Calculated properties

We ran r²SCAN on Ba4CaCu2O6(CO3) [Amm2, #38] and found that its ε(0) is 14. When Na4Ga3Ge3O12Cl sodalite is calculated with r²SCAN, the ε(0) is 6. We ran r²SCAN and HSE06 on PuH2CP2O6 [C2/m, #12] and found that its ε(0) is 8. We ran r²SCAN on ordered RuSe0.5S1.5 [P21, #4] and found that its ε(0) is 18. We ran r²SCAN and HSE06 on Zn2AlCr3S8 [R-3m] and found that its ε(0) is 10. When Sr2Ti7O16 [R-3, #148] is calculated with r²SCAN, the ε(0) is 98. We ran r²SCAN+U and HSE06 on Ca2ZrWO6 [P21/c] and found that its ε(0) is 22. We ran r²SCAN and HSE06 on CuAuF5 [P-1] and found that its ε(0) is 5. When La2SiO4(CN2) [P21/c, #14] is calculated with r²SCAN, the ε(0) is 15. When Cu2Al2Se3S [C2] is calculated with PBEsol (remark: doubtful), the ε(0) is 10. We ran PBEsol on MgCd4Te3S2 [Cm, #8] (remark: doubtful) and found that its ε(0) is 11. When KCuPO4 [Cmce, #64] is calculated with r²SCAN and HSE06, the ε(0) is 6.